* half-Heusler HfPtSn: r²SCAN+D3 unit cell volume 252.4 Å³, number of formula units Z 4
* Bi2MgO6 (magnesium bismuthate) (Pnma): r2SCAN meta-GGA unit cell volume 493.9 Å³, number of atoms in the cell 36, volume per atom 13.72 Å³
* Sr5CaMg4 (P4/mmm): DFT (PBEsol) unit cell volume 374.3 Å³, number of atoms in the cell 10
* Li2AgBi (F-43m): r²SCAN+rVV10 unit cell volume (16 atoms) 308.2 Å³
* La2Ti2SiO9 (P2_1/c): r2SCAN meta-GGA volume of the conventional unit cell (Z = 4) 733.0 Å³, volume per atom 13.09 Å³
* InGa2AlP4 (P-4m2): r2SCAN meta-GGA unit-cell volume (8 atoms) 172.7 Å³
* Zn2Sc2S2Se3 (P-3m1): SCAN+rVV10 unit cell volume (Z = 1) 208.9 Å³
* AlNb3 (Immm): r2SCAN meta-GGA cell volume V 140.7 Å³, number of formula units Z 2
* DyPtGa (Pnma): DFT (PBEsol) unit cell volume (Z = 4) 227.7 Å³, volume per atom 18.98 Å³
* LiZrSb (P4/nmm): r2SCAN meta-GGA cell volume V (Z = 2) 145.4 Å³
* ZnNiMnF6 (P-31c): r²SCAN+U cell volume V 212.8 Å³, number of formula units Z 2
* As4SeS (P-3m1): optPBE-vdW volume of the conventional unit cell 271.4 Å³, number of formula units Z 2
* AlB2N3 (Cm): rev-vdW-DF2 conventional cell volume 221.3 Å³, number of formula units Z 4
* YPdPtSi2 (P4/nmm): r2SCAN meta-GGA unit cell volume 171.5 Å³, number of formula units Z 2
* AlIn2Ga5As8 (Cm): r2SCAN meta-GGA conventional cell volume 771.9 Å³, number of formula units Z 2
* La2InSn2 (Immm): r2SCAN meta-GGA unit cell volume (Z = 4) 605.4 Å³, volume per atom 30.27 Å³
* Ga4PAs2Sb (P-4m2): GFN1-xTB (tight binding) unit cell volume 198.6 Å³, number of atoms in the cell 8
* Sc2CN (R-3m): r2SCAN meta-GGA unit cell volume (hexagonal axes) 145.2 Å³, number of atoms in the cell 12
* In2CdS4 (Fd-3m): r2SCAN meta-GGA cell volume V 1303 Å³, number of atoms in the cell 56, volume per atom 23.27 Å³
* MgInSnPb (P4mm): DFT (PBEsol) unit cell volume (4 atoms) 103.5 Å³
* InAlN2 (R3m): revTPSS unit cell volume (hexagonal axes) 314.2 Å³, number of formula units Z 6, volume per atom 13.09 Å³
* GaAlSe3 (R3c): DFT (PBE) unit-cell volume (hexagonal axes) 649.6 Å³, number of atoms in the cell 30
* Rb2SnClBr5 (I4mm): PET-OMAD-S (machine-learned potential) unit cell volume (Z = 2) 587.8 Å³, volume per atom 32.66 Å³
* Ru2IrAg (Pmmm): r²SCAN-L unit cell volume (Z = 1) 59.70 Å³
* Ba4Ga3Ge (Pmm2): r2SCAN meta-GGA cell volume (Z = 1) 279.4 Å³, volume per atom 34.92 Å³
* Ca2ScGaSe5 (Cmc21): r2SCAN meta-GGA volume of the conventional unit cell (36 atoms) 870.1 Å³
* CS2 (carbon disulfide) (P4_2/mnm): optB88-vdW volume of the conventional unit cell 155.9 Å³, number of formula units Z 2
* Ta3Ga (P4/mmm): PET-OMAD-S (machine-learned potential) unit cell volume 67.84 Å³, number of formula units Z 1
* GeHfO4 (Cmmm): MACE-MPA-0+D3(BJ) (machine-learned potential) unit-cell volume (Z = 2) 132.3 Å³, volume per atom 11.02 Å³
* NaAgP2S6 (P1): HSE06 hybrid DFT volume of the unit cell 237.5 Å³, number of formula units Z 1
* WCo3 (R-3m): MACE-MPA-0 (machine-learned potential) unit cell volume (hexagonal axes) 416.9 Å³, number of atoms in the cell 36
* Ta2N (P-3m1): r2SCAN meta-GGA unit cell volume 40.05 Å³, number of atoms in the cell 3, volume per atom 13.35 Å³